Simulation summary

compound & space group & functional & result \\
\hline
CuInSn2 & P-3m1 & WC & unit cell volume (4 atoms) 94.03 Å³ \\
Ga1 La4 Li1 O8 & No. 12 & DFT-PBEsol & unit cell volume 366.9 Å³; number of atoms in the cell 28 \\